Q: What does r2SCAN+rVV10+SOC give for Ta3Nb3S4 (#38)?
A: The volume of the conventional unit cell is 351.2 Å³ and the number of formula units Z is 2.

Q: What does MACE-MPA-0 (machine-learned potential) give for NbZr2CN2 (#107)?
A: The volume of the conventional unit cell (12 atoms) is 144.9 Å³.

Task: estimate the r2SCAN+D3(BJ)-ATM result for NaScGe2O6 (#15).
Answer: volume of the conventional unit cell (Z = 4) 491.1 Å³

Q: What does PBE give for Ti2CSi (P21/m)?
A: The volume of the conventional unit cell (Z = 2) is 104.0 Å³.

Q: What does r2SCAN give for SrHfPt2Al (#119)?
A: The volume of the conventional unit cell is 215.5 Å³, the number of formula units Z is 2 and the volume per atom is 21.55 Å³.

Q: What does PET-OMat-S (machine-learned potential) give for SnGe6Pb (#156)?
A: The volume of the conventional unit cell is 218.7 Å³ and the number of formula units Z is 1.

Task: estimate the r2SCAN+U result for ZnMnO(PO4) (C2/c).
Answer: volume of the conventional unit cell (Z = 4) 361.3 Å³

Task: estimate the r2SCAN result for sodium cuprate(III) (#12).
Answer: volume of the conventional unit cell (8 atoms) 91.04 Å³

Q: What does r2SCAN give for K4BeP2 (R-3m)?
A: The volume of the conventional unit cell (hexagonal axes) is 674.3 Å³ and the number of atoms in the cell is 21.

Q: What does PBEsol give for Ga3AlO6 (#8)?
A: The volume of the conventional unit cell is 207.6 Å³ and the number of formula units Z is 2.

Task: estimate the PET-MAD-S 1.6 (machine-learned potential) result for RbIF2 (#194).
Answer: volume of the conventional unit cell (8 atoms) 232.0 Å³

Q: What does PET-MAD-S 1.6 (machine-learned potential) give for Sr4Sc4In3Ga (#107)?
A: The volume of the conventional unit cell is 753.0 Å³ and the number of formula units Z is 2.